Calculated properties

| compound | symmetry | theory | result |
|---|---|---|---|
| monoclinic Sc₂SbTe₅ | Pm | PET-MAD, harmonic, at constant volume, on a structure that the potential relaxed and DFT didn't | harmonic heat capacity at 298 K by a learned potential 193.6 J/(mol K) |
| A15 Ti₃Pd | - | PBEsol+DMFT | electronic heat capacity coefficient 20.744 mJ/(mol K²) |